Calculated properties

When HgZnTe2 in I-42d (temperature: 300) is calculated with Boltzmann equation in PBEsol, the mean κL at room temperature (BTE, PBEsol) is 1.62 W/(m K), the smallest principal value of the PBEsol BTE lattice thermal conductivity tensor at room temperature is 1.57 W/(m K), the lattice thermal conductivity anisotropy κ_max/κ_min at room temperature (PBEsol, BTE) is 1.10, the mean relative phonon linewidth at room temperature (BTE, PBEsol) is 3.13 % and the relative contribution of phonon coherences to the lattice thermal conductivity at room temperature (BTE, PBEsol) is 4.66 %.
When sulvanite-type copper tantalum telluride (temperature: 300) is calculated with Boltzmann equation in PBEsol, the mean κL at room temperature (BTE, PBEsol) is 4.82 W/(m K), the smallest principal value of the PBEsol BTE lattice thermal conductivity tensor at room temperature is 4.82 W/(m K), the lattice thermal conductivity anisotropy κ_max/κ_min at room temperature (PBEsol, BTE) is 1.00, the mean relative phonon linewidth at room temperature (BTE, PBEsol) is 1.08 % and the relative contribution of phonon coherences to the lattice thermal conductivity at room temperature (BTE, PBEsol) is 1.10 %.